Simulation summary

With r²SCAN, we obtain for Ce3Ni2B2N3 (I4/mmm) a conventional cell volume of 259.0 Å³ and a number of atoms in the cell of 20.
With r²SCAN, we obtain for tetragonal CaMgGa2Al (I-4m2) a conventional cell volume (Z = 2) of 208.5 Å³ and a volume per atom of 20.85 Å³.
Calculations on cubic Pa (Fm-3m) with r²SCAN yield a conventional cell volume (4 atoms) of 100.5 Å³.
With GGA-PBEsol, we obtain for orthorhombic TiTa2Mo3 (Cmm2) a conventional cell volume of 194.0 Å³, a number of atoms in the cell of 12 and a volume per atom of 16.17 Å³.
With r²SCAN, we obtain for tetragonal Sr2TiRuO6 (I4/m) a conventional cell volume (20 atoms) of 240.8 Å³.
Calculations on GaB4P4Sb (I-4) with PET-OMAD-S (machine-learned potential) yield a conventional cell volume of 281.1 Å³ and a number of formula units Z of 2.
With r²SCAN, we obtain for orthorhombic In3GaSe3 (Pnnm) a conventional cell volume (28 atoms) of 763.8 Å³.
With r²SCAN, we obtain for tetragonal MgGeN2 (I-42d) a conventional cell volume of 187.5 Å³, a number of formula units Z of 4 and a volume per atom of 11.72 Å³.
Calculations on rhombohedral PbMn(SeO4)2 (R32) with r2SCAN+U yield a conventional cell volume (hexagonal axes) of 488.2 Å³, a number of formula units Z of 3 and a volume per atom of 13.56 Å³.
Calculations on rhombohedral ordered Sr3W0.5Mo0.5O6 (R-3) with r²SCAN yield a conventional cell volume (hexagonal axes) of 958.2 Å³ and a number of atoms in the cell of 60.
Calculations on TiPt3S4Se4 (P2/m) with rVV10 yield a conventional cell volume of 251.0 Å³, a number of atoms in the cell of 12 and a volume per atom of 20.92 Å³.
Calculations on HfTaNbIr (F-43m) with GGA-PBEsol yield a conventional cell volume (16 atoms) of 270.6 Å³.
With PET-OMAD-S (machine-learned potential), we obtain for trigonal In2GaN3 (P-3m1) a conventional cell volume of 69.21 Å³ and a number of formula units Z of 1.
Calculations on rhombohedral Cu2AgSn3Sb3 (R3) with rVV10 yield a conventional cell volume (hexagonal axes) of 690.7 Å³ and a number of atoms in the cell of 27.
With r2SCAN+D3(BJ), we obtain for cubic perovskite LaAlO3 a conventional cell volume (Z = 1) of 53.84 Å³.
With MS0, we obtain for SnCd3SSe3 (R3m) a conventional cell volume (hexagonal axes) of 560.8 Å³, a number of formula units Z of 3 and a volume per atom of 23.37 Å³.
With PET-OMat-S (machine-learned potential), we obtain for B2NAs (P3m1) a conventional cell volume (4 atoms) of 39.62 Å³ and a volume per atom of 9.906 Å³.
With r2SCAN+rVV10, we obtain for orthorhombic CuP4Se3I (Cmce) a conventional cell volume (72 atoms) of 1854 Å³.
With r²SCAN, we obtain for rhombohedral LiCdSeH (R-3m) a conventional cell volume (hexagonal axes) of 456.0 Å³ and a number of formula units Z of 6.
With r²SCAN, we obtain for triclinic Hf8O15F2 (P-1) a conventional cell volume (50 atoms) of 579.0 Å³.
Calculations on trigonal HfZrTiSe6 (P312) with r2SCAN+D3(BJ) yield a conventional cell volume (9 atoms) of 217.7 Å³ and a volume per atom of 24.19 Å³.
Calculations on BaSrScNbO6 (R3) with GGA-PBEsol yield a conventional cell volume (hexagonal axes, 30 atoms) of 401.4 Å³.
Calculations on Ce2NCl3 (Ibam) with r²SCAN yield a conventional cell volume (Z = 4) of 575.3 Å³.
With GGA-PBEsol, we obtain for tetragonal Cs2GaInI6 (P4/mmm) a conventional cell volume of 411.4 Å³ and a number of formula units Z of 1.
Calculations on tetragonal PtAl4Si (P4/mmm) with AM05 yield a conventional cell volume (Z = 1) of 103.7 Å³.
Calculations on rhombohedral TlGaSeTe (R3m) with rVV10 yield a conventional cell volume (hexagonal axes) of 764.3 Å³ and a number of formula units Z of 6.
With PBE+D3(BJ), we obtain for trigonal Se (P3_121) a conventional cell volume (3 atoms) of 73.34 Å³.
With r2SCAN+rVV10, we obtain for tetragonal K4SeBr2 (I4_1/amd) a conventional cell volume (28 atoms) of 1016 Å³.
With HSE, we obtain for trigonal Sr3CdSn12O16 (P3) a conventional cell volume of 603.8 Å³ and a number of atoms in the cell of 32.
With GGA-PBE, we obtain for Ta7TiC8 (Pmmm) a conventional cell volume (16 atoms) of 177.8 Å³.
With BLYP, we obtain for stannite Cu2CdSnSe4 (I-42m) a conventional cell volume of 436.0 Å³, a number of atoms in the cell of 16 and a volume per atom of 27.25 Å³.
With LDA, we obtain for cubic V2WMo (Fm-3m) a conventional cell volume of 219.9 Å³, a number of formula units Z of 4 and a volume per atom of 13.74 Å³.